Computed values

r²SCAN+U+rVV10 predicts that KMgCrBr6 [P-31c, No. 163] has a unit cell volume of 549.4 Å³ and a number of formula units Z of 2. SevenNet-0 (machine-learned potential) gives SrLi4Ge3 [P4/mmm, No. 123] (remark: doubtful: it relaxed to a cell whose proportions differ from the given one's by over 8%) a unit cell volume of 161.4 Å³ and a number of atoms in the cell of 8.